DFT results

* Heusler TbAu2In: r2SCAN unit cell volume 336.2 Å³, number of formula units Z 4
* BaSrYAsO$_6$ (F$\bar{4}$3m): LDA unit cell volume 517.3 Å³, number of atoms in the cell 40, volume per atom 12.93 Å³
* B2 PdCu: HSE06 unit cell volume (Z = 1) 27.01 Å³, volume per atom 13.51 Å³
* V$_2$TiZr$_2$N$_5$ (R3m): MACE-MPA-0 (machine-learned potential) unit cell volume (hexagonal axes, 30 atoms) 307.2 Å³
* AgLaI (P-3m1): r2SCAN+rVV10 unit cell volume 206.1 Å³, number of formula units Z 2
* CdGeS3 (I-42d): r2SCAN unit cell volume (40 atoms) 989.2 Å³
* MgMnO$_3$ ilmenite: SevenNet-l3i5 (machine-learned potential) (remark: not the ground state) unit cell volume (hexagonal axes, Z = 6) 303.4 Å³, volume per atom 10.12 Å³
* ZrO2 (P42/nmc): AM05 unit cell volume (6 atoms) 67.03 Å³, volume per atom 11.17 Å³
* K$_2$Mn(CO$_3$)$_2$ (R$\bar{3}$m): r2SCAN+U unit cell volume (hexagonal axes, 33 atoms) 415.1 Å³
* Ga$_4$AlAs$_5$ (I$\bar{4}$): PBEsol unit cell volume 454.1 Å³, number of formula units Z 2
* Ga4SeSTe4 (P1): vdW-DF-cx unit cell volume (10 atoms) 293.8 Å³
* InTiO (P321): r2SCAN unit cell volume (Z = 24) 1161 Å³, volume per atom 16.12 Å³
* ScCrF$_5$ (P2$_1$/c): r2SCAN+U unit cell volume 415.5 Å³, number of formula units Z 4
* Sr$_3$NbFe$_2$O$_9$ (P$\bar{3}$m1): OFR2 unit cell volume 175.8 Å³, number of atoms in the cell 15
* Ti$_2$Nb$_2$C$_3$N (I4/mmm): PET-OMAD-S (machine-learned potential) unit cell volume 165.8 Å³, number of formula units Z 2
* SrCa(O$_2$)$_2$ (C2/m): r2SCAN+rVV10 unit cell volume 164.9 Å³, number of formula units Z 2
* Cs$_2$RbVTe$_4$ (Pnma): r2SCAN+rVV10 unit cell volume (32 atoms) 1375 Å³, volume per atom 42.98 Å³
* Al$_3$Ga$_3$N$_4$As$_2$ (Amm2): PBE unit cell volume (24 atoms) 368.7 Å³, volume per atom 15.36 Å³
* TaTi$_4$Pt$_3$ (Cmmm): r2SCAN unit cell volume (16 atoms) 255.8 Å³
* Al$_2$(CN$_2$)$_3$ (R$\bar{3}$c): r2SCAN unit cell volume (hexagonal axes, Z = 6) 700.9 Å³, volume per atom 10.62 Å³
* CaInSb (Cmcm): r2SCAN+rVV10 unit cell volume (Z = 4) 368.3 Å³
* SrAlGa$_3$ (I$\bar{4}$m2): PET-OMat-S (machine-learned potential) unit cell volume 217.2 Å³, number of formula units Z 2
* SrS$_3$ (Aea2): SevenNet-l3i5 (machine-learned potential) (remark: doubtful: it relaxed to a cell whose proportions differ from the given one's by over 8%) unit cell volume (16 atoms) 416.5 Å³
* AlBAs2 (R3m): TPSS unit cell volume (hexagonal axes) 222.8 Å³, number of atoms in the cell 12
* Gd$_3$Co$_4$Ge$_4$ (I$\bar{4}$3m): r2SCAN unit cell volume 383.7 Å³, number of atoms in the cell 22
* ordered Sn$_{0.25}$Si$_{0.75}$ (P$\bar{4}$m2): GFN1-xTB (tight binding) unit cell volume 96.37 Å³, number of atoms in the cell 4, volume per atom 24.09 Å³
* Mo7Al6B28 (P6/m): r2SCAN unit cell volume 357.9 Å³, number of formula units Z 1
* MoTe$_2$ (P$\bar{6}$2c): r2SCAN+D4 unit cell volume 2119 Å³, number of atoms in the cell 78, volume per atom 27.17 Å³
* HfMoSi$_4$ (F222): PBEsol unit cell volume 348.0 Å³, number of formula units Z 4
* Lu3ScZn2In2 (I4mm): r2SCAN+D3(BJ)-ATM unit cell volume (Z = 2) 347.7 Å³
* Al$_2$TeS$_4$ (C2/m): rVV10 unit cell volume (14 atoms) 336.5 Å³
* Ca$_2$GaSi$_3$ (Pmm2): mBEEF unit cell volume 127.0 Å³, number of formula units Z 1